Ti3Ir2Pt (P4/mmm) (+2.4% biaxial strain in the (001) plane, other dimensions held) was studied in HSE06 hybrid DFT, where its density of states within about 0.2 eV of the Fermi energy equals 0.760 states/eV per atom, its strain energy E_s equals 27.59 meV atom⁻¹ and its mean biaxial stress (tension positive) equals 11.36 GPa. Within HSE06 hybrid DFT, Cd2SeTe (P4/nmm) is found to have a density of states within about 0.2 eV of the Fermi energy of 0.129 states/eV per atom. Within r²SCAN+rVV10, SnTe (Pnma) (at 2 GPa) is found to have a density of states within about 0.2 eV of the Fermi energy of 0.025 states/eV per atom. Within vdW-DF-cx, intermetallic YScSn (P4/nmm) is found to have a density of states within about 0.2 eV of the Fermi energy of 0.976 states/eV per atom. Within r2SCAN meta-GGA, tin sesquiselenide (Sn2Se3) (R-3m) (at the lattice parameters of Sn2Te3) (remark: doubtful) is found to have a density of states within about 0.2 eV of the Fermi energy of 0.245 states/eV per atom. Within r2SCAN meta-GGA, SrCuGa (P4/nmm) is found to have a density of states within about 0.2 eV of the Fermi energy of 0.687 states/eV per atom, a direction-averaged ω_p of 4.292 eV, an intraband plasma frequency ω_p (E ∥ ab) of 4.980 eV, an unscreened plasma frequency along c of 2.378 eV, a (ρλ)_avg over directions of 13.96 10⁻¹⁶ Ω m² and a ρ_0λ within the basal plane of 10.39 10⁻¹⁶ Ω m². Within r²SCAN+SOC, Hf3ZrCN3 (Pm-3m) (under biaxial strain of +1.6% in the (110) plane) is found to have a density of states within about 0.2 eV of the Fermi energy of 0.277 states/eV per atom. Hf5Fe4Al (P4/mmm) was studied in DFT (PBEsol), where its density of states within about 0.2 eV of the Fermi energy equals 0.582 states/eV per atom, its maximum local spin moment equals 0.613 Bohr magnetons, its MAE (positive for easy axis) equals -0.005 meV atom⁻¹, its MAE density (easy axis if positive) equals -0.050 MJ/m³, its M_orb for the most magnetic atomic species equals 0.009 Bohr magnetons and its modulus of rigidity (Hill average) equals 61.62 GPa. AuGeAs2 (C2/m) (+1.5% biaxial strain in the (010) plane, other dimensions held) was studied in optB88-vdW, where its density of states within about 0.2 eV of the Fermi energy equals 0.383 states/eV per atom and its avg. Fermi velocity v_F equals 8.347 10⁵ m/s. Within DFT (PBEsol), Hg4Se3Te (R-3m) (remark: doubtful) is found to have a density of states within about 0.2 eV of the Fermi energy of 0.447 states/eV per atom. Within DFT-LDA, RhCo (I41/amd) is found to have a density of states within about 0.2 eV of the Fermi energy of 1.803 states/eV per atom, an avg. Fermi velocity v_F of 2.649 10⁵ m/s, a degree of spin polarisation around E_F of -4.47 % and a maximum local spin moment of 1.464 Bohr magnetons. Within r2SCAN meta-GGA, Ag8Al (I4/mmm) is found to have a density of states within about 0.2 eV of the Fermi energy of 0.262 states/eV per atom. Within HISS, the (001) surface of PdAu2Sn2 (C2/c) (13.1 Å film) is found to have a density of states within about 0.2 eV of the Fermi energy of 0.333 states/eV per atom. A nanosheet of tantalum diselenide (TaSe2) was studied in HSE06+D3(BJ), where its density of states within about 0.2 eV of the Fermi energy equals 0.489 states/eV per atom. Within r²SCAN-L, V2PtC (R3m) is found to have a density of states within about 0.2 eV of the Fermi energy of 0.748 states/eV per atom and an avg. Fermi velocity v_F of 2.853 10⁵ m/s. Pt3Sb2 (Ibam) was studied in HSE03, where its density of states within about 0.2 eV of the Fermi energy equals 0.267 states/eV per atom. intermetallic HfTaInAl (P4mm) was studied in HSEsol, where its density of states within about 0.2 eV of the Fermi energy equals 0.376 states/eV per atom. Within r2SCAN meta-GGA, CrWN2 (chromium tungsten nitride) (R3m) (remark: not the ground state) is found to have a density of states within about 0.2 eV of the Fermi energy of 0.432 states/eV per atom, an avg. Fermi velocity v_F of 3.653 10⁵ m/s, a degree of spin polarisation around E_F of -13.62 % and a maximum local spin moment of 2.601 Bohr magnetons. Within r2SCAN meta-GGA, Cu2Al5 (I4/mmm) (-1.5% biaxial strain in the (100) plane) is found to have a density of states within about 0.2 eV of the Fermi energy of 0.337 states/eV per atom, a strain energy E_s of 3.664 meV atom⁻¹ and a mean biaxial stress (tension positive) of -1.929 GPa. A nanosheet of NbSn2S6 (niobium tin sulfide) (P-31m) (2-layer stack) was studied in rVV10, where its density of states within about 0.2 eV of the Fermi energy equals 0.217 states/eV per atom. the (10-10) intermetallic Ru3CuAl2 surface (P-3m1) (7.3 Å slab) was studied in BEEF-vdW, where its density of states within about 0.2 eV of the Fermi energy equals 0.764 states/eV per atom. CuGeSbTe (R3m) (at the lattice parameters of CuGeAsTe) was studied in r²SCAN+D3(BJ)-ATM, where its density of states within about 0.2 eV of the Fermi energy equals 0.143 states/eV per atom. Al2C3 (aluminum carbide) (C2/m) was studied in r2SCAN meta-GGA, where its density of states within about 0.2 eV of the Fermi energy equals 0.203 states/eV per atom. Within optB88-vdW, NbW4Mo (C2/m) (at 6 GPa) is found to have a density of states within about 0.2 eV of the Fermi energy of 0.413 states/eV per atom.